First-principles data

We ran SevenNet-l3i5 (machine-learned potential) on hexagonal Zn2AuGe (No. 194) (remark: doubtful: the cell is unstable against strain in DFT) and found that its C11 is 80.16 GPa, its C12 is 105.2 GPa, its C13 is 77.31 GPa, its C33 is 107.3 GPa and its C44 is 0.57 GPa.

We ran SevenNet-l3i5 (machine-learned potential) on Zr4CoAg (P4/mmm) and found that its C11 is 141.0 GPa, its C12 is 83.51 GPa, its C13 is 93.76 GPa, its C33 is 151.9 GPa and its C44 is -26.87 GPa.

When Ta3Ni4 (I4/mmm) is calculated with EAM (force field) (remark: doubtful: it relaxed to a cell whose proportions differ from the given one's by over 8%), the C11 is 122.4 GPa, the C12 is 144.4 GPa, the C13 is 117.2 GPa, the C33 is 168.7 GPa and the C44 is 64.64 GPa.

We ran PET-MAD-S 1.6 (machine-learned potential) on PbZn4S4Te (R3m) and found that its C11 is 85.31 GPa, its C12 is 40.34 GPa, its C13 is 38.94 GPa, its C33 is 97.93 GPa and its C44 is -74.71 GPa.

When C15 V2Hf (No. 227) is calculated with revTPSS (remark: from a calculation that gave no moduli), the C11 is 158 GPa, the C12 is 154 GPa, the C13 is 154 GPa, the C33 is 158 GPa, the C44 is 0.6 GPa and the C66 is 0.6 GPa. Measurements on it find a C11 of 128 GPa (Laves C15, 200 K), a C12 of 102 GPa (Laves C15, 200 K) and a C44 of 17 GPa (Laves C15, 200 K).